Simulation summary

With SG4, we obtain for the (110) surface of MgLa2 (space group P4/mmm) (7.9 Å film) a work function of 3.05 eV.